| formula | space group | method | result | observed |
|---|---|---|---|---|
| Ti3NbCo | #12 | r²SCAN | E_hull 65 meV per atom; cohesion energy 5.14 eV/atom; density of states at the Fermi energy 1.00 per eV per atom; γ_bare 11.75 mJ/(mol K²); density 6.22 g/cm^3 | - |
| V4CrFe | #12 | r²SCAN | E_hull 0.0 meV per atom; cohesion energy 4.53 eV/atom; density of states at the Fermi energy 0.55 per eV per atom; γ_bare 7.80 mJ/(mol K²); density 6.90 g/cm^3 | - |
| CuInS2 | P3m1 | r²SCAN | E_hull 84 meV per atom; cohesion energy 3.61 eV/atom; density of states at the Fermi energy 0.10 per eV per atom; γ_bare 0.96 mJ/(mol K²); density 4.73 g/cm^3 | CuInS2 (roquesite, I-42d): density 4.74 g/cm³ (X-ray density) |
| ScSe | #194 | r²SCAN | E_hull 103 meV per atom; cohesion energy 5.01 eV/atom; density of states at the Fermi energy 0.27 per eV per atom; γ_bare 1.26 mJ/(mol K²); density 4.97 g/cm^3 | - |
| TaSe4At | #2 | r2SCAN+rVV10 | E_hull 34 meV per atom; density of states at the Fermi energy 0.24 per eV per atom; γ_bare 3.42 mJ/(mol K²); density 6.82 g/cm^3; formation energy per atom including spin-orbit coupling -0.486 eV/atom | - |
| ScPd2AgAl2 | #164 | r²SCAN | E_hull 83 meV per atom; cohesion energy 4.39 eV/atom; density of states at the Fermi energy 0.41 per eV per atom; γ_bare 5.88 mJ/(mol K²); density 7.10 g/cm^3 | - |
| ScNiGa | #62 | r²SCAN | E_hull 0.0 meV per atom; cohesion energy 4.52 eV/atom; density of states at the Fermi energy 0.58 per eV per atom; γ_bare 4.08 mJ/(mol K²); density 6.18 g/cm^3 | - |
| PdHf3S6 | #148 | r²SCAN | E_hull 57 meV per atom; cohesion energy 5.66 eV/atom; density of states at the Fermi energy 0.09 per eV per atom; γ_bare 2.2 mJ/(mol K²); density 6.73 g/cm^3; formation energy per atom including spin-orbit coupling -1.568 eV/atom | - |
| Ag14InSb | #38 | r²SCAN | E_hull 57 meV per atom; cohesion energy 2.79 eV/atom; density of states at the Fermi energy 0.25 per eV per atom; γ_bare 9.3 mJ/(mol K²); density 9.97 g/cm^3; formation energy per atom including spin-orbit coupling 0.026 eV/atom | - |
| SrMg4Rh2 | #136 | r²SCAN | E_hull 56 meV per atom; cohesion energy 3.10 eV/atom; density of states at the Fermi energy 0.38 per eV per atom; γ_bare 6.23 mJ/(mol K²); density 4.43 g/cm^3 | - |
| La2MgIr4Ga3 | P-4m2 | r²SCAN | E_hull 0.0 meV per atom; cohesion energy 5.43 eV/atom; density of states at the Fermi energy 0.41 per eV per atom; γ_bare 9.8 mJ/(mol K²); density 11.08 g/cm^3; formation energy per atom including spin-orbit coupling -0.747 eV/atom | - |
| Zr5S8 | #166 | r²SCAN | E_hull 0.0 meV per atom; cohesion energy 5.86 eV/atom; density of states at the Fermi energy 0.36 per eV per atom; γ_bare 10.9 mJ/(mol K²); density 4.30 g/cm^3 | - |